First-principles data

| Crystal | Symmetry | Method | Result |
|---|---|---|---|
| K3TaSe4 | Pnma | r2SCAN+rVV10 and r2SCAN | electron Fröhlich coupling constant 6.76; Fröhlich coupling constant α for holes 4.48; hole polaron binding energy 77 meV; m$_{pol}$ (holes) 5.0 m_0; average LO phonon energy 16 meV |
| NaErO2 | C2/c | DFT (r2SCAN) | electron Fröhlich coupling constant 2.10; polaron binding energy E$_{pol}$ (electron) 141 meV; polaronic electron mass 0.62 m_0; Fröhlich coupling constant α for holes 5.56; average LO phonon energy 65 meV |
| wurtzite beryllium oxide | P6$_3$mc, #186 | DFT (r2SCAN) | electron Fröhlich coupling constant 1.51; polaron binding energy E$_{pol}$ (electron) 211 meV; polaronic electron mass 0.79 m_0; Fröhlich coupling constant α for holes 2.80; hole polaron binding energy 400 meV; m$_{pol}$ (holes) 4.0 m_0 |
| yttrium fluoride | Cmcm, #63 | DFT (r2SCAN) | electron Fröhlich coupling constant 5.38; polaron binding energy E$_{pol}$ (electron) 346 meV; average LO phonon energy 59 meV |
| Ca3TeO6 | R-3 | DFT (r2SCAN) | electron Fröhlich coupling constant 2.14; polaron binding energy E$_{pol}$ (electron) 155 meV; polaronic electron mass 0.92 m_0; Fröhlich coupling constant α for holes 5.60; average LO phonon energy 70 meV |
| K$_3$SeO$_4$F | I4/mcm, #140 | DFT (r2SCAN) | electron Fröhlich coupling constant 4.85; polaron binding energy E$_{pol}$ (electron) 180 meV; polaronic electron mass 2.4 m_0; Fröhlich coupling constant α for holes 12.3; average LO phonon energy 34 meV |
| HgMgO$_2$ | C2/c, #15 | DFT (r2SCAN) | electron Fröhlich coupling constant 1.26; polaron binding energy E$_{pol}$ (electron) 73 meV; polaronic electron mass 0.65 m_0; average LO phonon energy 57 meV |
| AgSbS$_3$ | R$\bar{3}$, #148 | r2SCAN+rVV10 and r2SCAN | electron Fröhlich coupling constant 0.264; polaron binding energy E$_{pol}$ (electron) 6.7 meV; polaronic electron mass 0.11 m_0; Fröhlich coupling constant α for holes 0.810; hole polaron binding energy 20 meV; average LO phonon energy 26 meV |
| CZTS | I$\bar{4}$2m, #121 | DFT (r2SCAN) | electron Fröhlich coupling constant 0.150; polaron binding energy E$_{pol}$ (electron) 5.3 meV; polaronic electron mass 0.11 m_0; Fröhlich coupling constant α for holes 0.359; hole polaron binding energy 13 meV |
| Sr5As3H | P63/mcm | r2SCAN+rVV10 and r2SCAN | electron Fröhlich coupling constant 2.14; polaron binding energy E$_{pol}$ (electron) 51 meV; polaronic electron mass 1.5 m_0; Fröhlich coupling constant α for holes 1.16; hole polaron binding energy 27 meV; m$_{pol}$ (holes) 0.32 m_0 |
| PdMgTeO$_6$ | P$\bar{3}$1c, #163 | DFT (r2SCAN) | electron Fröhlich coupling constant 2.38; polaron binding energy E$_{pol}$ (electron) 157 meV; Fröhlich coupling constant α for holes 3.36; hole polaron binding energy 232 meV; average LO phonon energy 64 meV |
| Zn$_5$Se$_4$S | P3m1, #156 | DFT (r2SCAN) | electron Fröhlich coupling constant 0.424; polaron binding energy E$_{pol}$ (electron) 14 meV; polaronic electron mass 0.16 m_0; Fröhlich coupling constant α for holes 1.25; hole polaron binding energy 42 meV |
| Sb$_8$Se$_9$S$_3$ | P$\bar{1}$, #2 | r2SCAN+rVV10 and r2SCAN | electron Fröhlich coupling constant 1.14; polaron binding energy E$_{pol}$ (electron) 21 meV; polaronic electron mass 0.52 m_0; Fröhlich coupling constant α for holes 1.53; hole polaron binding energy 30 meV; m$_{pol}$ (holes) 1.3 m_0 |
| ZnCdSi$_2$P$_4$ | I$\bar{4}$, #82 | DFT (r2SCAN) | electron Fröhlich coupling constant 0.223; polaron binding energy E$_{pol}$ (electron) 10 meV; polaronic electron mass 0.45 m_0; Fröhlich coupling constant α for holes 0.240; hole polaron binding energy 11 meV; average LO phonon energy 46 meV |
| MgZnSeS | P3m1 | DFT (r2SCAN) | electron Fröhlich coupling constant 0.687; polaron binding energy E$_{pol}$ (electron) 27 meV; polaronic electron mass 0.23 m_0; Fröhlich coupling constant α for holes 1.71; hole polaron binding energy 69 meV; m$_{pol}$ (holes) 2.2 m_0 |
| MoY$_2$O$_6$ | I4$_1$/acd, #142 | DFT (r2SCAN) | electron Fröhlich coupling constant 6.25; average LO phonon energy 57 meV |
| α-bismuth monobromide | - | r2SCAN+rVV10 and r2SCAN | electron Fröhlich coupling constant 0.991; polaron binding energy E$_{pol}$ (electron) 13 meV; polaronic electron mass 0.26 m_0; Fröhlich coupling constant α for holes 1.54; hole polaron binding energy 21 meV; m$_{pol}$ (holes) 0.69 m_0 |
| Cs3B6H12Se4Br | P63mc | DFT (r2SCAN) | electron Fröhlich coupling constant 6.77; Fröhlich coupling constant α for holes 13.9; average LO phonon energy 14 meV |
| zircon-type samarium arsenate | - | DFT (r2SCAN) | electron Fröhlich coupling constant 2.01; polaron binding energy E$_{pol}$ (electron) 124 meV; polaronic electron mass 0.69 m_0; average LO phonon energy 60 meV |
| Al$_2$GaN$_3$ | Cc, #9 | DFT (r2SCAN) | electron Fröhlich coupling constant 0.611; polaron binding energy E$_{pol}$ (electron) 64 meV; polaronic electron mass 0.31 m_0; Fröhlich coupling constant α for holes 1.54; hole polaron binding energy 162 meV; m$_{pol}$ (holes) 2.0 m_0 |
| YTlSe$_2$ | R$\bar{3}$m, #166 | r2SCAN+rVV10 and r2SCAN | electron Fröhlich coupling constant 2.29; polaron binding energy E$_{pol}$ (electron) 48 meV; polaronic electron mass 1.4 m_0; Fröhlich coupling constant α for holes 1.22; hole polaron binding energy 26 meV; m$_{pol}$ (holes) 0.34 m_0 |
| PdNa$_2$P$_2$O$_7$ | C2/c, #15 | DFT (r2SCAN) | electron Fröhlich coupling constant 7.11; Fröhlich coupling constant α for holes 8.33; average LO phonon energy 59 meV |
| tetragonal yttrium oxyfluoride | - | DFT (r2SCAN) | electron Fröhlich coupling constant 2.67; polaron binding energy E$_{pol}$ (electron) 171 meV; polaronic electron mass 0.95 m_0; Fröhlich coupling constant α for holes 5.63; average LO phonon energy 62 meV |
| yttrium oxysulfate | C2/c, #15 | DFT (r2SCAN) | electron Fröhlich coupling constant 3.58; polaron binding energy E$_{pol}$ (electron) 225 meV; polaronic electron mass 2.7 m_0; Fröhlich coupling constant α for holes 6.51; average LO phonon energy 60 meV |